Within r²SCAN with HSE06 band edges, a C dopant on an O site in delafossite AgScO2 (equilibrated with the crystal's decomposition phases) is found to have a formation energy at the VBM for charge state +4 of 5.36 eV, a formation energy at the VBM for charge state +3 of 6.38 eV, a formation energy at the VBM for charge state +1 of 9.34 eV, a formation energy at the VBM for charge state 0 of 10.19 eV, a formation energy at the VBM for charge state -1 of 12.51 eV and a formation energy at the VBM for charge state -2 of 15.28 eV.